- elpasolite Rb2NaCrF6: Boltzmann equation in the hybrid HSE06 wave-like tunneling fraction of κL at 300 K from the Boltzmann transport equation with HSE06 9.52 %, mean relative phonon linewidth at 300 K (BTE, HSE06) 4.58 %
- Na3TbHo2S6 [C2/m]: r²SCAN (remark: 4f levels left out) hull distance 0.0 meV per atom, volumetric mass density 4.61 g/cm3
- Sr2TiRuO6 [I4/m], at 20 GPa: PBEsol atomic volume 10.8 Å³/atom
- Mg4IrPtAl2 intermetallic [P-6m2], -2% (0001) biaxial strain: SCAN+rVV10 atomic volume 16.7 Å³/atom
- CaGe [Cmcm]: r²SCAN Vzz at the Ge nucleus -10.3 ×10²¹ V/m², asymmetry parameter of the electric field gradient at Ge 0.75, absolute value of eQV_zz/h at the germanium nucleus 49.0 MHz, highest ν_NQR(Ge) 7.78 MHz
- CaCoPtGe2 [I-4m2]: r²SCAN shear elastic modulus 50.6 GPa, Young's modulus 130 GPa, Poisson ratio 0.28, volumetric mass density 8.26 g/cm3, bulk modulus (K) 99.9 GPa, universal anisotropy index A^U 0.14
- β-CsSnI3: r2SCAN+rVV10 Pugh ratio (K/G) 2.27, longitudinal sound velocity vL 2.57 km/s, transverse acoustic velocity 1.35 km/s, average sound velocity 1.51 km/s, Debye temperature θD 126 K, amorphous limit of the lattice thermal conductivity 0.23 W/m-K
- alpha-BeSO4: r²SCAN absolute value of eQV_zz/h at the sulfur nucleus 1.21 MHz, highest ν_NQR(S) 0.603 MHz, Vzz at the O nucleus 14.5 ×10²¹ V/m², asymmetry parameter of the electric field gradient at O 0.13, absolute value of eQV_zz/h at the oxygen nucleus 8.95 MHz, highest ν_NQR(O) 2.68 MHz
- LaNiAs2 [P4/nmm], -1% biaxial strain in the (001) plane: r²SCAN lattice parameter a 3.974 Å, c-axis lattice parameter 10.27 Å, volumetric mass density 7.114 g/cm3, average nearest-neighbor distance ⟨dNN⟩ 2.667 Å, minimum distance from La to its nearest neighbors 3.138 Å, longest La–X distance (X = first-shell neighbor) 3.328 Å
- Cr2PdC (chromium palladium carbide) [R3m]: r²SCAN magnetization 0.037 T, spin polarization P at the Fermi energy 3 %
- ScHf2Ni9 intermetallic [P4/mmm]: r²SCAN D(EF) 0.38 per eV per atom
- NbIrSn [F-43m]: r2SCAN+SOC (remark: The undoped crystal's own electrons and holes change the coefficient by 10 μV/K or more up to 10¹⁸ per cm³ at 600 K and up to 10¹⁹ at 900 K, and the second set's often at heavier doping and lower temperature too. Those values, of which some even have their sign reversed, hang on the gap, and on giving electrons and holes the same relaxation time. HSE06 gives these bands a gap of 1.24 eV) ni(600 K) 4.4e+16 cm⁻³, ni(900 K) 1.3e+18 cm⁻³
- TiSnSe4 (titanium tin selenide) [C2/m]: r2SCAN+D3(BJ) formation enthalpy -0.80 eV atom⁻¹
- Cs2Ni3PuF12 (cesium nickel plutonium fluoride) [C2/m]: r2SCAN+U theoretical Eg (direct) 1.20 eV, bandgap calculated with spin–orbit coupling (SOC) 1.06 eV
- Ba2TiSe3S [Immm]: r2SCAN+SOC (remark: The undoped crystal's own electrons and holes change the coefficient by 10 μV/K or more up to 10²⁰ per cm³ at 300 K, up to 10²⁰ at 600 K and up to 10²¹ at 900 K, and the second set's often at heavier doping and lower temperature too. Those values, of which some even have their sign reversed, hang on the gap, and on giving electrons and holes the same relaxation time. r2SCAN usually makes a gap too narrow. HSE06 gives these bands a gap of 0.36 eV) σa/τ (undoped, 300 K) 4.3 ×10¹⁸ per Ω m s, σa/τ (undoped, 600 K) 10 ×10¹⁸ per Ω m s, σa/τ (undoped, 900 K) 16 ×10¹⁸ per Ω m s, ratio of b-axis electrical conductivity to relaxation time at 300 K without doping 3.4 ×10¹⁸ per Ω m s, ratio of b-axis electrical conductivity to relaxation time at 600 K without doping 8.3 ×10¹⁸ per Ω m s, ratio of b-axis electrical conductivity to relaxation time at 900 K without doping 14 ×10¹⁸ per Ω m s
- Fd-3m Ag2MoO4(110) on F-43m CdTe(110): r2SCAN+rVV10 interfacial work of separation 0.602 J/m², d_min (film–substrate) 2.20 Å, interface dipole 0.514 eV